Simulation summary

HSE06+D3(BJ) gives C$_{10}$H$_{22}$ (P$\bar{1}$) a cell volume (32 atoms) of 242.6 Å³.
r²SCAN gives Mo$_{2}$RhCu$_{5}$ (Amm2) a cell volume (Z = 2) of 206.9 Å³.
SevenNet-l3i5 (machine-learned potential) gives MnPtNi4 (Cmmm) a cell volume of 143.9 Å³ and a number of atoms in the cell of 12.
r²SCAN gives Ti$_{4}$InMgC$_{2}$ (P$\bar{6}$m2) a cell volume of 122.0 Å³, a number of atoms in the cell of 8 and a volume per atom of 15.25 Å³.